When ordered GaSb$_{0.25}$As$_{0.75}$ in P$\bar{4}$3m is calculated with r2SCAN+rVV10, the highest mode slope is 4.5 cm-1/GPa, the highest mode Gruneisen parameter is 1.22, the least Gruneisen parameter of modes from 50 cm-1 is -1.3 and the bulk modulus is 69 GPa.

When YRh$_4$B$_4$ in P4$_2$/nmc is calculated with r²SCAN, the shear modulus is 101 GPa, the Young's modulus is 267 GPa, the Poisson ratio is 0.32, the density is 8.64 g/cm³, the hydrostatic bulk modulus is 243 GPa and the universal anisotropy index is 0.43.

We ran r²SCAN on CoSb2-type rhodium diphosphide and found that its energy above hull is 0.0 meV/atom, its cohesive energy is 4.81 eV/atom and its density is 6.04 g/cm³. As measured, RhP2 (P21/c) has a density of 6.12 g/cm³ (arsenopyrite, 298 K).

When interstitial Sr in Sr3GeO5 in P4/ncc (in the growth that favours it most) is calculated with r2SCAN with HSE06 band edges (remark: further charges may be stable), the formation energy with Fermi level at valence band top (charge +1) is 2.79 eV and the formation energy with Fermi level at valence band top (charge 0) is 5.78 eV.